| crystal | symmetry | method | cell volume [Å³] | number of formula units Z | volume per atom [Å³] |
|---|---|---|---|---|---|
| TlBa2PrCu2O7 | P4/mmm | r2SCAN meta-GGA | 191.9 | 1 | 14.76 |